compound; space group; case; functional; E_surf of the energetically preferred (101) termination in the P-rich limit [J m⁻²]
magnesium nickel phosphide (MgNi₂P); Pnma; face: (1 0 1), rich: P; r²SCAN; 1.18